First-principles data

Crystal	Symmetry	Theory	Result
RuTc5Sb	No. 11	DFT-r2SCAN	unit-cell volume (Z = 10) 1148 Å³; volume per atom 16.40 Å³
Mn2K2Ge2O7	No. 162	PBE+U	unit-cell volume (13 atoms) 176.7 Å³
AlBe2Cu2Y	No. 65	DFT-PBEsol	unit-cell volume 163.8 Å³; number of formula units Z 2
AgNb4	No. 87	DFT-PBEsol	unit-cell volume (10 atoms) 175.6 Å³; volume per atom 17.56 Å³
ordered Ge1.5Si1.5C	No. 25	HSE12s	unit-cell volume (8 atoms) 125.5 Å³
MnYO3	No. 11	r²SCAN+U	unit-cell volume (Z = 2) 112.2 Å³; volume per atom 11.22 Å³
YLF (YLiF4)	-	r²SCAN0	unit-cell volume 281.5 Å³; number of atoms in the cell 24
NiGe64	No. 166	DFT-r2SCAN	unit-cell volume (hexagonal axes) 4411 Å³; number of atoms in the cell 195
Ni2VSi3	No. 115	SevenNet-l3i5 (machine-learned potential)	unit-cell volume 79.75 Å³; number of atoms in the cell 6; volume per atom 13.29 Å³
TiZn2GeO6	No. 146	rigid-ion Morse (force field)	unit-cell volume (hexagonal axes) 293.3 Å³; number of atoms in the cell 30
InBaSr2	No. 99	DFT (LDA)	unit-cell volume (4 atoms) 166.9 Å³
HfSiO4	F-43m	DFT (LDA)	unit-cell volume 534.1 Å³; number of atoms in the cell 24; volume per atom 22.25 Å³